{"formula": "EuAuIn4", "sg": "Cmcm", "case": "(010) surface, ending in In over Eu", "xc": "r2SCAN", "E_vac − EF [eV]": 3.82}
{"formula": "TiRhPtIn", "sg": "I-4m2, no. 119", "case": "(001) surface, a half layer of RhPt termination above TiIn", "xc": "r2SCAN", "E_vac − EF [eV]": 4.22}
{"formula": "RhGeS", "sg": "P21/c", "case": "(100) surface", "xc": "r2SCAN", "E_vac − EF [eV]": 5.18}
{"formula": "FePt3Ga", "sg": "C2/c", "case": "(100) surface, 6.5 Å film", "xc": "HSE06", "E_vac − EF [eV]": 4.91}
{"formula": "Sc2CuAl3", "sg": "R-3m", "case": "(11-20) surface", "xc": "r2SCAN", "E_vac − EF [eV]": 4.12}
{"formula": "hafnium digermanide", "sg": "Cmcm, no. 63", "case": "(001) surface, HfGe2 termination above HfGe2", "xc": "r2SCAN", "E_vac − EF [eV]": 4.26}
{"formula": "Sr3Nb2O7", "sg": "I4/mmm, no. 139", "case": "(001) surface", "xc": "r2SCAN", "E_vac − EF [eV]": 1.84}
{"formula": "Sc6Te2Se", "sg": "C2/m, no. 12", "case": "(010) surface, Sc6Te2Se termination above Sc6Te2Se", "xc": "r2SCAN", "E_vac − EF [eV]": 3.14}
{"formula": "La2Ru", "sg": "Pnma, no. 62", "case": "(001) surface", "xc": "r2SCAN", "E_vac − EF [eV]": 2.49}
{"formula": "Th5SiS4", "sg": "Immm, no. 71", "case": "(105) surface", "xc": "r2SCAN", "E_vac − EF [eV]": 2.60}
{"formula": "V2PdAu2", "sg": "C2/m, no. 12", "case": "(11-1) surface", "xc": "r2SCAN", "E_vac − EF [eV]": 3.75}
{"formula": "SrCuAs", "sg": "P63/mmc", "case": "(0001) surface, ending in half a plane of Sr over CuAs", "xc": "r2SCAN", "remark": "The ionisation energy lies outside the usual range, so it may be wrong", "E_vac − EF [eV]": 1.99}
{"formula": "Ca2Rh3Si5", "sg": "C2/c, no. 15", "case": "(31-1) surface", "xc": "r2SCAN", "E_vac − EF [eV]": 3.89}
{"formula": "Ti4TaRu5", "sg": "P4/mmm, no. 123", "case": "(101) surface, 12.0 Å film", "xc": "HISS", "E_vac − EF [eV]": 3.67}
{"formula": "Zr3Ti3SiAs2", "sg": "P-62m, no. 189", "case": "(10-10) surface, 12.0 Å film", "xc": "HSE06", "E_vac − EF [eV]": 3.65}
{"formula": "PdU2S4", "sg": "Fdd2, no. 43", "case": "(121) surface, S termination above Pd2US", "xc": "r2SCAN", "E_vac − EF [eV]": 4.22}